{"formula": "tetragonal Sr₂Pt₃Al₄Si", "sg": "P4̄m2, tetragonal", "xc": "r2SCAN meta-GGA", "energy above hull [meV/atom]": 112, "cohesive energy [eV/atom]": 4.85, "states at Fermi level [per eV per atom]": 0.46, "unenhanced Sommerfeld coefficient [mJ/(mol K²)]": 10.8, "density [g/cm³]": 7.55, "formation energy with spin-orbit coupling [eV/atom]": -0.866}
{"formula": "orthorhombic Zr₄GeP₂", "sg": "Cmcm, orthorhombic", "xc": "r2SCAN meta-GGA", "energy above hull [meV/atom]": 62, "cohesive energy [eV/atom]": 5.97, "states at Fermi level [per eV per atom]": 0.32, "unenhanced Sommerfeld coefficient [mJ/(mol K²)]": 5.25, "density [g/cm³]": 5.96}
{"formula": "monoclinic Zr₄N₃", "sg": "C2/m, monoclinic", "xc": "r2SCAN meta-GGA", "energy above hull [meV/atom]": 1, "cohesive energy [eV/atom]": 7.01, "states at Fermi level [per eV per atom]": 0.36, "unenhanced Sommerfeld coefficient [mJ/(mol K²)]": 5.95, "density [g/cm³]": 6.97}
{"formula": "orthorhombic Fe₁₄RuIr", "sg": "Cmmm, orthorhombic", "xc": "r2SCAN meta-GGA", "energy above hull [meV/atom]": 8, "cohesive energy [eV/atom]": 4.96, "states at Fermi level [per eV per atom]": 0.68, "unenhanced Sommerfeld coefficient [mJ/(mol K²)]": 25.6, "density [g/cm³]": 9.17, "formation energy with spin-orbit coupling [eV/atom]": -0.040}
{"formula": "CaSc2Ga4", "sg": "Immm", "xc": "r2SCAN meta-GGA", "energy above hull [meV/atom]": 51, "cohesive energy [eV/atom]": 3.67, "states at Fermi level [per eV per atom]": 0.60, "unenhanced Sommerfeld coefficient [mJ/(mol K²)]": 9.87, "density [g/cm³]": 4.67}
{"formula": "cubic ordered Hf₀.₅Zr₀.₅Co", "sg": "Fm3̄m, cubic", "xc": "r2SCAN meta-GGA", "energy above hull [meV/atom]": 3, "cohesive energy [eV/atom]": 5.74, "states at Fermi level [per eV per atom]": 0.46, "unenhanced Sommerfeld coefficient [mJ/(mol K²)]": 2.16, "density [g/cm³]": 9.92, "formation energy with spin-orbit coupling [eV/atom]": -0.368}
{"formula": "monoclinic Mn₃P₄", "sg": "C2/m, monoclinic", "xc": "r2SCAN meta-GGA", "energy above hull [meV/atom]": 68, "cohesive energy [eV/atom]": 3.76, "states at Fermi level [per eV per atom]": 0.31, "unenhanced Sommerfeld coefficient [mJ/(mol K²)]": 5.11, "density [g/cm³]": 5.03}
{"formula": "orthorhombic Ta₅Fe₆Al", "sg": "Immm, orthorhombic", "xc": "r2SCAN meta-GGA", "energy above hull [meV/atom]": 64, "cohesive energy [eV/atom]": 6.05, "states at Fermi level [per eV per atom]": 0.62, "unenhanced Sommerfeld coefficient [mJ/(mol K²)]": 17.5, "density [g/cm³]": 12.58, "formation energy with spin-orbit coupling [eV/atom]": -0.113}
{"formula": "tetragonal NiPd₄AlP", "sg": "P4/mmm, tetragonal", "xc": "r2SCAN meta-GGA", "energy above hull [meV/atom]": 67, "cohesive energy [eV/atom]": 4.59, "states at Fermi level [per eV per atom]": 0.14, "unenhanced Sommerfeld coefficient [mJ/(mol K²)]": 2.31, "density [g/cm³]": 9.17}
{"formula": "Hg2SeS", "sg": "I-42d", "xc": "r²SCAN+rVV10", "energy above hull [meV/atom]": 35, "cohesive energy [eV/atom]": 2.03, "states at Fermi level [per eV per atom]": 0.005, "unenhanced Sommerfeld coefficient [mJ/(mol K²)]": 0.052, "density [g/cm³]": 7.81, "formation energy with spin-orbit coupling [eV/atom]": -0.225}
{"formula": "monoclinic Ba₆RhTe₂I₃", "sg": "C2/m, monoclinic", "xc": "r²SCAN+rVV10", "energy above hull [meV/atom]": 7, "cohesive energy [eV/atom]": 3.95, "states at Fermi level [per eV per atom]": 0.66, "unenhanced Sommerfeld coefficient [mJ/(mol K²)]": 18.6, "density [g/cm³]": 5.19, "formation energy with spin-orbit coupling [eV/atom]": -1.560}
{"formula": "orthorhombic Sr₅In₂", "sg": "Ibam, orthorhombic", "xc": "r2SCAN meta-GGA", "energy above hull [meV/atom]": 15, "cohesive energy [eV/atom]": 2.34, "states at Fermi level [per eV per atom]": 0.20, "unenhanced Sommerfeld coefficient [mJ/(mol K²)]": 3.36, "density [g/cm³]": 3.92}
{"formula": "rhombohedral Na₃Mn₃VSe₈", "sg": "R3̄m, rhombohedral", "xc": "r2SCAN meta-GGA", "energy above hull [meV/atom]": 12, "cohesive energy [eV/atom]": 3.49, "states at Fermi level [per eV per atom]": 0.40, "unenhanced Sommerfeld coefficient [mJ/(mol K²)]": 14.1, "density [g/cm³]": 4.55}
{"formula": "MnFeCo2Ir2Ga2", "sg": "P-4m2", "xc": "r2SCAN meta-GGA", "energy above hull [meV/atom]": 0.0, "cohesive energy [eV/atom]": 5.04, "states at Fermi level [per eV per atom]": 0.29, "unenhanced Sommerfeld coefficient [mJ/(mol K²)]": 5.44, "density [g/cm³]": 12.18, "formation energy with spin-orbit coupling [eV/atom]": -0.376}
{"formula": "Ni3Zn5", "sg": "I4/mmm", "xc": "r2SCAN meta-GGA", "energy above hull [meV/atom]": 23, "cohesive energy [eV/atom]": 2.87, "states at Fermi level [per eV per atom]": 0.35, "unenhanced Sommerfeld coefficient [mJ/(mol K²)]": 6.64, "density [g/cm³]": 8.63}
{"formula": "hexagonal Hf₆PdIn₂", "sg": "P6̄2m, hexagonal", "xc": "r2SCAN meta-GGA", "energy above hull [meV/atom]": 17, "cohesive energy [eV/atom]": 5.53, "states at Fermi level [per eV per atom]": 0.71, "unenhanced Sommerfeld coefficient [mJ/(mol K²)]": 15.12, "density [g/cm³]": 12.17, "formation energy with spin-orbit coupling [eV/atom]": -0.305}
{"formula": "hexagonal MnPtSi", "sg": "P6̄m2, hexagonal", "xc": "r2SCAN meta-GGA", "energy above hull [meV/atom]": 73, "cohesive energy [eV/atom]": 5.12, "states at Fermi level [per eV per atom]": 0.36, "unenhanced Sommerfeld coefficient [mJ/(mol K²)]": 2.58, "density [g/cm³]": 10.57, "formation energy with spin-orbit coupling [eV/atom]": -0.582}
{"formula": "tetragonal YNi₂Sn₃", "sg": "I4/mmm, tetragonal", "xc": "r2SCAN meta-GGA", "energy above hull [meV/atom]": 31, "cohesive energy [eV/atom]": 4.31, "states at Fermi level [per eV per atom]": 0.47, "unenhanced Sommerfeld coefficient [mJ/(mol K²)]": 6.60, "density [g/cm³]": 7.58, "formation energy with spin-orbit coupling [eV/atom]": -0.438}
{"formula": "hexagonal close-packed Re", "experiment": "cohesive energy = 186.1 kcal/mol, or 8.07 eV per atom (heat of atomization), Sommerfeld coefficient = 2.35 mJ/(mol K²) (hcp), density = 21.02 g/cm³ (at STP)", "xc": "r2SCAN meta-GGA", "energy above hull [meV/atom]": 0.0, "cohesive energy [eV/atom]": 7.54, "states at Fermi level [per eV per atom]": 0.71, "unenhanced Sommerfeld coefficient [mJ/(mol K²)]": 1.68, "density [g/cm³]": 21.04}
{"formula": "orthorhombic Ti₁₂Zn₃Sb", "sg": "Pmmm, orthorhombic", "xc": "r2SCAN meta-GGA", "energy above hull [meV/atom]": 19, "cohesive energy [eV/atom]": 4.14, "states at Fermi level [per eV per atom]": 0.73, "unenhanced Sommerfeld coefficient [mJ/(mol K²)]": 27.5, "density [g/cm³]": 5.61, "formation energy with spin-orbit coupling [eV/atom]": -0.194}
{"formula": "InGa2Sn", "sg": "P4/mmm", "xc": "r2SCAN meta-GGA", "energy above hull [meV/atom]": 161, "cohesive energy [eV/atom]": 2.67, "states at Fermi level [per eV per atom]": 0.44, "unenhanced Sommerfeld coefficient [mJ/(mol K²)]": 4.12, "density [g/cm³]": 6.88, "formation energy with spin-orbit coupling [eV/atom]": 0.163}
{"formula": "tetragonal VRhPd", "sg": "I4mm, tetragonal", "xc": "r2SCAN meta-GGA", "energy above hull [meV/atom]": 67, "cohesive energy [eV/atom]": 5.04, "states at Fermi level [per eV per atom]": 0.72, "unenhanced Sommerfeld coefficient [mJ/(mol K²)]": 5.07, "density [g/cm³]": 10.27}
{"formula": "monoclinic Ca₃In₃Ga", "sg": "C2/m, monoclinic", "xc": "r2SCAN meta-GGA", "energy above hull [meV/atom]": 43, "cohesive energy [eV/atom]": 2.87, "states at Fermi level [per eV per atom]": 0.42, "unenhanced Sommerfeld coefficient [mJ/(mol K²)]": 6.86, "density [g/cm³]": 4.53}
{"formula": "Cs3Cu2CdBr9", "sg": "P-3m1", "xc": "r²SCAN+U+rVV10", "energy above hull [meV/atom]": 40, "states at Fermi level [per eV per atom]": 0.28, "unenhanced Sommerfeld coefficient [mJ/(mol K²)]": 9.8, "density [g/cm³]": 5.12}
{"formula": "orthorhombic NiPt₃", "sg": "Pmmm, orthorhombic", "xc": "r2SCAN meta-GGA", "energy above hull [meV/atom]": 47, "cohesive energy [eV/atom]": 5.48, "states at Fermi level [per eV per atom]": 1.04, "unenhanced Sommerfeld coefficient [mJ/(mol K²)]": 9.84, "density [g/cm³]": 18.64, "formation energy with spin-orbit coupling [eV/atom]": -0.047}
{"formula": "Ca2Pd6InB", "sg": "C2/m", "xc": "r2SCAN meta-GGA", "energy above hull [meV/atom]": 95, "cohesive energy [eV/atom]": 4.34, "states at Fermi level [per eV per atom]": 0.34, "unenhanced Sommerfeld coefficient [mJ/(mol K²)]": 8.0, "density [g/cm³]": 7.44}
{"formula": "rhombohedral Zr₂Au₂Zn₁₅", "sg": "R3̄m, rhombohedral", "xc": "r2SCAN meta-GGA", "energy above hull [meV/atom]": 3, "cohesive energy [eV/atom]": 2.35, "states at Fermi level [per eV per atom]": 0.25, "unenhanced Sommerfeld coefficient [mJ/(mol K²)]": 11.2, "density [g/cm³]": 9.03, "formation energy with spin-orbit coupling [eV/atom]": -0.236}
{"formula": "La3Pd7As4", "sg": "C2/m", "xc": "r2SCAN meta-GGA", "energy above hull [meV/atom]": 18, "cohesive energy [eV/atom]": 4.72, "states at Fermi level [per eV per atom]": 0.30, "unenhanced Sommerfeld coefficient [mJ/(mol K²)]": 9.8, "density [g/cm³]": 8.85}
{"formula": "monoclinic Ba₆SbI₃Br₂", "sg": "C2/m, monoclinic", "xc": "r²SCAN+rVV10", "energy above hull [meV/atom]": 36, "cohesive energy [eV/atom]": 3.67, "states at Fermi level [per eV per atom]": 0.53, "unenhanced Sommerfeld coefficient [mJ/(mol K²)]": 15.0, "density [g/cm³]": 5.14, "formation energy with spin-orbit coupling [eV/atom]": -1.703}
{"formula": "tetragonal LaZrTi", "sg": "P4/nmm, tetragonal", "xc": "r2SCAN meta-GGA", "energy above hull [meV/atom]": 115, "cohesive energy [eV/atom]": 4.65, "states at Fermi level [per eV per atom]": 1.10, "unenhanced Sommerfeld coefficient [mJ/(mol K²)]": 7.77, "density [g/cm³]": 6.14}
{"formula": "tetragonal ordered HfCoIrIn₀.₅Al₀.₅", "sg": "P4̄m2, tetragonal", "xc": "r2SCAN meta-GGA", "energy above hull [meV/atom]": 0.0, "cohesive energy [eV/atom]": 6.02, "states at Fermi level [per eV per atom]": 0.29, "unenhanced Sommerfeld coefficient [mJ/(mol K²)]": 2.68, "density [g/cm³]": 13.36, "formation energy with spin-orbit coupling [eV/atom]": -0.714}
{"formula": "trigonal La₂PdPt₃Al₂", "sg": "P3m1, trigonal", "xc": "r2SCAN meta-GGA", "energy above hull [meV/atom]": 52, "cohesive energy [eV/atom]": 5.66, "states at Fermi level [per eV per atom]": 0.46, "unenhanced Sommerfeld coefficient [mJ/(mol K²)]": 8.64, "density [g/cm³]": 10.21, "formation energy with spin-orbit coupling [eV/atom]": -1.112}